Computed values

Task: estimate the r²SCAN+rVV10 result for tetragonal ZrK4Te4 (P42/nmc).
Answer: band center ε_5p − E_VBM of occupied Te states -1.06 eV